Computed values

Within r²SCAN+U and HSE06, Ca2NbWO6 (P21/c, monoclinic) is found to have a static εr of 23.0.

Hf2ZrGeO8 (I-42m, tetragonal) was studied in PBEsol, where its static εr equals 24.5.

Within r2SCAN, UO2Cl2 (Pnma, orthorhombic) is found to have a static εr of 8.9.

Within r²SCAN and r²SCAN+rVV10, Ba2YInS5 (Cmc21, orthorhombic) is found to have a static εr of 12.7.

Within r2SCAN, Ca2InGaO5 (Cmc21, orthorhombic) is found to have a static εr of 11.5.

Within r²SCAN+D3, rock-salt KCl is found to have a static εr of 4.5. Measurements on KCl (Fm-3m) find a static permittivity of 4.7 (sylvite).

Ag2In2Se3S (C2, monoclinic) was studied in r²SCAN and r²SCAN+rVV10, where its static εr equals 10.9.

Within r2SCAN, MgAl2GeN4 (I-42m) is found to have a static εr of 8.3.

BaSr3Co4O12 (P1) was studied in r²SCAN+U and PBEsol+U, where its static εr equals 17.6.

Be2CuInS4 (I-42m, tetragonal) was studied in r²SCAN+D4, where its static εr equals 8.9.

YInSe3 (P3m1, trigonal) was studied in r²SCAN and r²SCAN+rVV10, where its static εr equals 12.0.

AgZnPO4 (I-4, tetragonal) ((001) plane strained biaxially by +1.6%) was studied in PBEsol+U, where its static εr equals 7.2.

Within r2SCAN, 3R-AgRhO2 is found to have a static εr of 12.2.

Be2CdPbSe4 (I-4) was studied in PBEsol, where its static εr equals 13.2.

Al6Ge5 (R-3c, rhombohedral) was studied in r2SCAN, where its static εr equals 37.2.

Mg3VO4 (Cmmm, orthorhombic) was studied in PBEsol+U, where its static εr equals 10.0.

Within r²SCAN and HSE06, KRhF6 (R-3, rhombohedral) is found to have a static εr of 5.7.

Within r²SCAN+U and HSE06, BaSm2NiO5 (Immm, orthorhombic) is found to have a static εr of 26.2.

Within r2SCAN, SrLuCuSe3 (Cmcm, orthorhombic) is found to have a static εr of 15.4.

Within r2SCAN, SrZnO2 (Pnma, orthorhombic) is found to have a static εr of 13.1.

Within r²SCAN and r²SCAN+rVV10, SrAgBiS3 (P21/m, monoclinic) is found to have a static εr of 37.5.

Within r²SCAN+D3(BJ), SrMg2As2O8 (R-3) is found to have a static εr of 13.4.

Within r2SCAN, K2SiO2(NH2)2 (P21/c, monoclinic) is found to have a static εr of 6.9.

Gd2WO6 (P212121, orthorhombic) was studied in r²SCAN and HSE06, where its static εr equals 19.0.